r²SCAN+U predicts that CeCrF6 (R-3) has a maximum on-site magnetic moment of 2.39 Bohr magnetons, a μ0M of 0.00 T and a FM stabilisation energy against the most favourable competing order of -1 meV per magnetic atom.

PET-MAD-S 1.6 (machine-learned potential) predicts that RbBiS2 (R-3m) has a V/N of 29 Å³ per atom.

vdW-DF-cx predicts that W2Mo2SSe7 (P3m1) (-1% (0001) biaxial strain) has a computed minimum vertical band gap of 1.411 eV.

PBE predicts that SmScSb (I4/mmm) has a formation energy of -0.9 eV atom⁻¹.